Simulation summary

Ruddlesden-Popper Sr$_{3}$Mo$_{2}$O$_{7}$ (space group I4/mmm, no. 139) | r2SCAN+DMFT at 600 K | magnetic-ion contribution to the states at the poorer edge of the DMFT gap (0 if there is no gap or a wide band sets it) 0.00 %
Co-Ni compound CoNi (space group P$\bar{3}$m1, no. 164), u: 4.0, double counting: fixed, bands: pbesol, kelvin: 600 | PBEsol+DMFT at 600 K with U = 4 eV and a fixed double counting | magnetic-ion contribution to the states at the poorer edge of the DMFT gap (0 if there is no gap or a wide band sets it) 0.00 %
Ni-Rh compound NiRh (space group P4/mmm, no. 123), double counting: fixed, kelvin: 600 | r2SCAN+DMFT at 600 K with a fixed double counting | magnetic-ion contribution to the states at the poorer edge of the DMFT gap (0 if there is no gap or a wide band sets it) 0.00 %
triiron aluminide (Fe$_{3}$Al) (space group Fm$\bar{3}$m, no. 225) | PBEsol+DMFT at 600 K with a fixed double counting | magnetic-ion contribution to the states at the poorer edge of the DMFT gap (0 if there is no gap or a wide band sets it) 0.00 % | mean persistent Fe moment (DMFT) 1.41 μ_B
Sr-Sc-Pd compound SrSc$_{4}$Pd$_{5}$ (space group P4/mmm, no. 123) | r2SCAN+DMFT at 600 K with a fixed double counting | magnetic-ion contribution to the states at the poorer edge of the DMFT gap (0 if there is no gap or a wide band sets it) 0.00 %
yttrium titanium palladium antimonide (Y$_{3}$TiPd$_{4}$Sb$_{4}$) (space group P$\bar{4}$3m, no. 215), double counting: fixed, bands: pbesol, kelvin: 600 | PBEsol+DMFT at 600 K with a fixed double counting | magnetic-ion contribution to the states at the poorer edge of the DMFT gap (0 if there is no gap or a wide band sets it) 0.00 %
Mn-Ni-Zn compound MnNi$_{6}$Zn (space group P4/mmm, no. 123) | PBEsol+DMFT at 600 K with a fixed double counting | magnetic-ion contribution to the states at the poorer edge of the DMFT gap (0 if there is no gap or a wide band sets it) 0.00 %
Hf-Ti-Ga compound Hf$_{2}$Ti$_{3}$Ga$_{4}$ (space group Cmcm, no. 63), double counting: fixed, bands: pbesol, kelvin: 600 | PBEsol+DMFT at 600 K with a fixed double counting | magnetic-ion contribution to the states at the poorer edge of the DMFT gap (0 if there is no gap or a wide band sets it) 0.00 %
ScZr8Co9Ni3Sn9 (space group P31m), double counting: fixed, bands: pbesol, kelvin: 600 | PBEsol+DMFT at 600 K with a fixed double counting | magnetic-ion contribution to the states at the poorer edge of the DMFT gap (0 if there is no gap or a wide band sets it) 0.00 %
vanadium dioxide (VO$_{2}$) (space group P4/nmm, no. 129), double counting: following, bands: r2scan, kelvin: 600 | r2SCAN+DMFT at 600 K | magnetic-ion contribution to the states at the poorer edge of the DMFT gap (0 if there is no gap or a wide band sets it) 88 %
magnesium cobalt boride (Mg$_{2}$Co$_{5}$B$_{4}$) (space group Fmmm, no. 69) | r2SCAN+DMFT at 600 K with a fixed double counting | magnetic-ion contribution to the states at the poorer edge of the DMFT gap (0 if there is no gap or a wide band sets it) 0.00 %
tantalum manganese carbide (Ta$_{3}$Mn$_{3}$C) (space group I4$_{1}$md, no. 109), double counting: fixed, bands: pbesol, kelvin: 600 | PBEsol+DMFT at 600 K with a fixed double counting | magnetic-ion contribution to the states at the poorer edge of the DMFT gap (0 if there is no gap or a wide band sets it) 0.00 %
Heusler Co$_{2}$MnSb (space group Fm$\bar{3}$m, no. 225) | PBEsol+DMFT at 600 K with a fixed double counting | magnetic-ion contribution to the states at the poorer edge of the DMFT gap (0 if there is no gap or a wide band sets it) 0.00 % | mean persistent Mn moment (DMFT) 3.60 μ_B
Ti-Mn compound Ti$_{3}$Mn (space group Immm, no. 71) | r2SCAN+DMFT at 600 K with a fixed double counting | magnetic-ion contribution to the states at the poorer edge of the DMFT gap (0 if there is no gap or a wide band sets it) 0.00 % | mean persistent Mn moment (DMFT) 0.08 μ_B
nickel osmium oxide (NiOsO$_{4}$) (space group Cmmm, no. 65), u: 6.5, j: 0.93, double counting: following, bands: pbesol, kelvin: 600 | PBEsol+DMFT at 600 K with U = 6.5 eV and J = 0.93 eV | magnetic-ion contribution to the states at the poorer edge of the DMFT gap (0 if there is no gap or a wide band sets it) 0.00 %
niobium arsenide (NbAs) (space group I4$_{1}$md, no. 109) | r2SCAN+DMFT at 600 K with a fixed double counting | magnetic-ion contribution to the states at the poorer edge of the DMFT gap (0 if there is no gap or a wide band sets it) 0.00 %
Ti$_{2}$AlC MAX phase (space group P6$_{3}$/mmc, no. 194) | PBEsol+DMFT at 600 K with a fixed double counting | magnetic-ion contribution to the states at the poorer edge of the DMFT gap (0 if there is no gap or a wide band sets it) 0.00 %
ZrFe5Si3 (space group P4/mmm) | r2SCAN+DMFT at 600 K with a fixed double counting | magnetic-ion contribution to the states at the poorer edge of the DMFT gap (0 if there is no gap or a wide band sets it) 0.00 % | mean persistent Fe moment (DMFT) 1.04 μ_B
CaFeN2 (space group Fdd2), double counting: following, bands: pbesol, kelvin: 600 | PBEsol+DMFT at 600 K | magnetic-ion contribution to the states at the poorer edge of the DMFT gap (0 if there is no gap or a wide band sets it) 0.00 %
strontium ruthenium oxide (SrRuO$_{4}$) (space group I4$_{1}$/a, no. 88), u: 9.2, double counting: following, bands: r2scan, kelvin: 600 | r2SCAN+DMFT at 600 K with U = 9.2 eV | magnetic-ion contribution to the states at the poorer edge of the DMFT gap (0 if there is no gap or a wide band sets it) 43 %
Ni-Pd-Pt compound Ni$_{2}$Pd$_{2}$Pt (space group R$\bar{3}$m, no. 166), double counting: fixed, bands: pbesol, kelvin: 600 | PBEsol+DMFT at 600 K with a fixed double counting | magnetic-ion contribution to the states at the poorer edge of the DMFT gap (0 if there is no gap or a wide band sets it) 0.00 %
hafnium titanium chromium germanide (HfTi$_{2}$Cr$_{3}$Ge$_{3}$) (space group Amm2, no. 38), double counting: fixed, bands: pbesol, kelvin: 600 | PBEsol+DMFT at 600 K with a fixed double counting | magnetic-ion contribution to the states at the poorer edge of the DMFT gap (0 if there is no gap or a wide band sets it) 0.00 %
Pr-Fe-Sn compound Pr$_{4}$FeSn$_{8}$ (space group Pmm2, no. 25), j: 0.4, double counting: following, bands: pbesol, kelvin: 600 | PBEsol+DMFT at 600 K with J = 0.4 eV (remark: 4f levels left out) | magnetic-ion contribution to the states at the poorer edge of the DMFT gap (0 if there is no gap or a wide band sets it) 0.00 %
zirconium titanium nickel hydride (ZrTiNi$_{2}$H$_{6}$) (space group Amm2, no. 38) | PBEsol+DMFT at 600 K with a fixed double counting | magnetic-ion contribution to the states at the poorer edge of the DMFT gap (0 if there is no gap or a wide band sets it) 0.00 %